First-principles data

formula  symmetry  method  states at the Fermi level per eV per atom of its element (As 4p)
monoclinic HfZrTiNi<sub>3</sub>PdAs<sub>4</sub>  Pm, no. 6  DFT (r2SCAN)  0.062